* Hf9N10H2 (space group P-1): r²SCAN unit cell volume 231.4 Å³, number of atoms in the cell 21
* Ga2Al4N3P3 (space group P3m1): HSEsol unit cell volume (Z = 1) 178.3 Å³, volume per atom 14.86 Å³
* La2NiIn8 (space group P4/mmm): r²SCAN unit cell volume 274.0 Å³, number of atoms in the cell 11
* K2Ga4O7 (space group P2_1/c): r2SCAN+rVV10 unit cell volume (26 atoms) 355.2 Å³
* PbZnTe2 (space group P-4m2): PBE+D3(BJ) unit cell volume (4 atoms) 147.8 Å³
* Pd10In7 (space group Cm): r²SCAN unit cell volume (Z = 2) 593.3 Å³
* CaCdPb (space group P-62m): r²SCAN unit cell volume 249.4 Å³, number of atoms in the cell 9
* La2InSi2 (space group Pbam): r2SCAN+rVV10 unit cell volume (20 atoms) 505.8 Å³, volume per atom 25.29 Å³